formula; space group; functional; result
platinum ditelluride (PtTe2); P-3m1, trigonal; r²SCAN; conventional cell volume (Z = 1) 78.20 Å³
Fe2TiSi; Pnma, orthorhombic; r²SCAN; "cell volume (Z = 4) 211.0 Å³; volume per atom 13.19 Å³"
Sc3Co2In3; Immm, orthorhombic; r²SCAN; "unit cell volume 304.2 Å³; number of atoms in the cell 16"
niobium disulfide (NbS2); Cm, monoclinic; r²SCAN+D3(BJ); "unit-cell volume 116.7 Å³; number of atoms in the cell 6; volume per atom 19.45 Å³"
Ba5Bi2OSe; P4/mmm, tetragonal; MS-B86bl; "unit cell volume 349.6 Å³; number of atoms in the cell 9"
CsGaP; C2/m, monoclinic; r²SCAN; "unit-cell volume 355.1 Å³; number of atoms in the cell 12; volume per atom 29.59 Å³"
CrNbF6; P-1, triclinic; r²SCAN+U; "conventional cell volume 115.7 Å³; number of atoms in the cell 8"
rock-salt lithium bromide; Fm-3m, cubic; LDA; "cell volume V 150.5 Å³; number of formula units Z 4"
LiSb2Te; P4/mmm, tetragonal; r²SCAN+rVV10; cell volume V (Z = 1) 103.1 Å³
RaSiTeSe2; Pnma, orthorhombic; r²SCAN; "conventional cell volume 625.4 Å³; number of atoms in the cell 20"
KNaTl2Te4; I422, tetragonal; r²SCAN+rVV10; "unit-cell volume 523.5 Å³; number of formula units Z 2; volume per atom 32.72 Å³"
CaHg2P2; P-3m1, trigonal; r²SCAN; "unit cell volume 114.0 Å³; number of atoms in the cell 5; volume per atom 22.81 Å³"